Simulation summary

[HSE06 with spin–orbit coupling] CaNbO4 (P-1), electrons: Seebeck coefficient at 300 K (doping 1e+18 per cm³) = -678 μV/K, Seebeck coefficient at 300 K (doping 1e+19 per cm³) = -480 μV/K, Seebeck coefficient at 300 K (doping 1e+20 per cm³) = -284 μV/K, Seebeck coefficient at 300 K (doping 1e+21 per cm³) = -106 μV/K
[r²SCAN with HSE06 band edges] M'-type yttrium tantalate, V_Ta defect, in the growth that favours it most: formation energy with Fermi level at valence band top (charge +3) = 3.16 eV, formation energy with Fermi level at valence band top (charge +2) = 3.40 eV, formation energy with Fermi level at valence band top (charge 0) = 5.87 eV, formation energy with Fermi level at valence band top (charge -1) = 8.08 eV, formation energy with Fermi level at valence band top (charge -2) = 10.91 eV, formation energy with Fermi level at valence band top (charge -3) = 13.78 eV
[r2SCAN] orthorhombic GeMg₂N₄Sn (Pmn2₁, No. 31), at 600 K: lattice thermal conductivity = 23 W/(m K), isotopically pure lattice thermal conductivity = 24 W/(m K), lattice thermal conductivity in 100 nm grains = 10 W/(m K), lattice thermal diffusivity = 7.7 mm²/s, isochoric heat capacity = 2.95 MJ/(m³ K), heat capacity weighted anharmonic linewidth percent of frequency = 0.96
[r²SCAN with spin–orbit coupling] trigonal Ba₂CdO₂Se₂Zn (P3m1, No. 156): valence spin splitting = 0.00 meV, conduction spin splitting = 0.00 meV, conduction spin splitting coefficient α = 0.17 eV Å
[r²SCAN+rVV10] monoclinic C₂₀H₁₄Cl₂ (P2₁/c, No. 14): energy above hull = 128 meV/atom, cohesive energy = 5.31 eV/atom, density = 1.50 g/cm³
[r2SCAN] tetragonal AlGa₂SrZn (I-4m2, No. 119): colour CIELAB (L*) = 80, colour CIELAB (a*) = -6, colour CIELAB (b*) = 1, colour CIELAB (C*) = 6
[r²SCAN+U] rhombohedral Cl₆InNa₂Np (R3, No. 146): other spins edge below the valence band top = 0.72 eV, other spins edge above the conduction band bottom = 0.55 eV
[LDA] tetragonal ordered Hf₀.₅Ti₀.₅N (I4₁/amd, No. 141), V_Hf (q = 0) defect, 32-atom cell: density of states within about 0.4 eV of the Fermi level = 0.374 states/eV per atom